Calculated properties

AsO₈Sc₂V in I-4m2; DFT (r2SCAN); mean Sc Bader volume: 8.3 Å³; mean V Bader volume: 7.3 Å³; mean As Bader volume: 7.5 Å³; mean O Bader volume: 13.5 Å³
Mn₂Nb in Fd-3m; DFT (r2SCAN); average net Bader charge per Nb atom: 0.62 e; average net Bader charge per Mn atom: -0.31 e
CoSi₃Tb in I4mm, conduction electrons; r2SCAN+SOC (remark: The undoped crystal's own electrons and holes change the coefficient by 10 μV/K or more up to 10²¹ per cm³ at 300 K, up to 10²¹ at 600 K and up to 10²¹ at 900 K, and the second set's often at heavier doping and lower temperature too. Those values, of which some even have their sign reversed, hang on the overlap, and on giving electrons and holes the same relaxation time); thermopower at room temperature for a doping level of 1e+18 cm⁻³: 1 μV/K; thermopower at room temperature for a doping level of 1e+19 cm⁻³: 1 μV/K; thermopower at room temperature for a doping level of 1e+20 cm⁻³: 1 μV/K; thermopower at room temperature for a doping level of 1e+21 cm⁻³: -1 μV/K
CdP₄ in P2₁/c, P vacancy, Wyckoff 4e, fractional coordinates (0.4, 0.6, 0.1), defect formation energy minimized over allowed chemical potentials; r2SCAN with HSE06 band edges (remark: further charges may be stable); formation energy for EF in the middle of the band gap: 0.96 eV